When Sr2Ru7O18 (No. 2) is calculated with r2SCAN meta-GGA, the net spin moment is 0.00 μB per atom.
When Ta2Au9Ni (No. 123) is calculated with EAM (force field) (remark: doubtful: it relaxed to a cell whose proportions differ from the given one's by over 8%), the frequency of the lowest Γ-point optical mode (negative values denote imaginary frequencies) is 39.29 cm-1.